DFT results

Crystal  Symmetry  Case  Functional  Mean phonon thermal conductivity κph for 20 nm grains at 300 K from the Boltzmann transport equation with r2SCAN force constants and an altered mass for one atomic species [W/(m K)]
Sc2SeS2  Immm  temperature: 300, grain: 20, mass of: Sc, mass: 167.3  Boltzmann equation in r2SCAN+rVV10, with Sc's mass set to 167.3  2.14